[r2SCAN meta-GGA] Mg7Al22O40 (Cm): wavenumber ν̃ of the most intense IR line = 472 cm^-1, integrated molar absorption coefficient of the strongest IR band = 3924 km/mol, sum of IR intensities = 50148 km/mol, highest polar LO phonon frequency = 924 cm^-1
[DFT (PBEsol)] MgAl3O (Pm-3m): mean atomic volume = 15.9 Å³/atom
[r2SCAN with HSE06 band edges] V2O3(SeO4)2 (C2/c), interstitial Li: 300 K emission peak width (FWHM) for capture of a VBM hole by the 0 charge state = 0.55 eV
[r2SCAN+rVV10] beta-K2Te2: formation enthalpy = -1.00 eV per atom
[r2SCAN with spin–orbit coupling] VRuAs (F-43m) (remark: The undoped crystal's own electrons and holes change the coefficient by 10 μV/K or more up to 10¹⁹ per cm³ at 600 K and up to 10²⁰ at 900 K, and the second set's often at heavier doping and lower temperature too. Those values, of which some even have their sign reversed, hang on the gap, and on giving electrons and holes the same relaxation time. r2SCAN usually makes a gap too narrow. HSE06 gives these bands a gap of 1.08 eV): Seebeck coefficient at zero doping and 300 K with 1/τ(E) ∝ DOS(E) = -558 μV/K, Seebeck coefficient at zero doping and 600 K with 1/τ(E) ∝ DOS(E) = -291 μV/K, Seebeck coefficient at zero doping and 900 K with 1/τ(E) ∝ DOS(E) = -177 μV/K
[r2SCAN+rVV10] RbAg3Te2 (C2/m): mean atoms-in-molecules (AIM) charge on Rb = 0.79 e, mean atoms-in-molecules (AIM) charge on Ag = 0.13 e, mean atoms-in-molecules (AIM) charge on Te = -0.58 e
[r2SCAN with spin–orbit coupling] GeSb4S7 (P21/m), holes (remark: The undoped crystal's own electrons and holes change the coefficient by 10 μV/K or more up to 10¹⁸ per cm³ at 900 K, and the second set's often at heavier doping and lower temperature too. Those values hang on the gap, and on giving electrons and holes the same relaxation time. r2SCAN usually makes a gap too narrow. HSE06 gives these bands a gap of 1.58 eV): Seebeck coefficient (1e+18 cm⁻³ doping, 900 K) = 677 μV/K, Seebeck coefficient (1e+19 cm⁻³ doping, 900 K) = 502 μV/K, Seebeck coefficient (1e+20 cm⁻³ doping, 900 K) = 307 μV/K, Seebeck coefficient (1e+21 cm⁻³ doping, 900 K) = 136 μV/K
[HSE06 hybrid DFT] rhombohedral AgBiSe2: threshold energy for strong absorption (10 per micrometer) = 1.914 eV, reflectance at 589 nm = 46.98 %, real refractive index (589 nm) = 5.219, optical extinction coefficient at a wavelength of 589 nm = 0.835, real refractive index (193 nm) = 0.946, optical extinction coefficient at a wavelength of 193 nm = 1.528
[r2SCAN meta-GGA] Pt(SeO3)2 (Pa-3): mass per unit volume = 5.93 g/cm3
[r2SCAN+rVV10] cubic KBr(100) on top of tetragonal SnO2(110): work of separation = 0.539 J/m2, closest atomic contact across the interface = 2.56 Å, interface dipole potential = -2.16 eV
[r2SCAN+rVV10 shifted to the HSE06 gap] Ba6Bi2PN (P21/c): refractive index extrapolated to infinite wavelength = 2.91, optical permittivity ε_opt = 8.48, real refractive index (589 nm) = 3.89, long-wavelength Δn = 0.056, double refraction for 589 nm light = 0.213, lowest photon energy with direct absorption coefficient α_dir ≥ 1 μm⁻¹ = 1.53 eV
[PET-OMAD-S (machine-learned potential)] LaPdZnSi2 (I-4m2), keeping the LaPdZnGe2 lattice: lowest optical-branch frequency at the BZ center (negative for an imaginary mode) = 67.22 cm^-1
[r2SCAN meta-GGA] LaCu2Sn (Pmmn): unsigned quadrupole coupling constant (QCC) of Cu = 28.2 MHz, highest Cu NQR frequency = 14.2 MHz, Vzz(Sn) = 2.53 ×10²¹ V/m², asymmetry parameter of the electric field gradient at Sn = 0.34
[r2SCAN+rVV10] ZnIn2SnSb4 (I-42m), at a temperature of 300 K: 50% thermal conductivity accumulation frequency = 30 cm^-1, 90% thermal conductivity accumulation frequency = 69 cm^-1
[HSE06 hybrid DFT] Ti3MoSi4 (Pmmm), biaxial ε∥ = +1.5%, (001) plane: density of states N(E) averaged over approximately EF ± 0.2 eV = 0.308 states/eV per atom
[r2SCAN meta-GGA] Nd4Si3S12 (R3c): closest Si–S contact distance = 2.11 Å, closest Nd–S contact distance = 2.86 Å